Computed values

Task: estimate the r2SCAN meta-GGA result for tetragonal Mo2N5Na3 (101) (I4_1) (remark: may be polar).
Answer: E_surf 0.97 J/m²

Task: estimate the SevenNet-l3i5 (machine-learned potential) result for trigonal AlLa2Pd6 (10-10) (P-3m1) (9.9 Å thick film).
Answer: E_surf 0.94 J/m²